First-principles data

film of YSb(100) on BPO4(100) | r2SCAN+rVV10 (remark: this method failed a lab check: work of separation) | work of separation 0.351 J/m²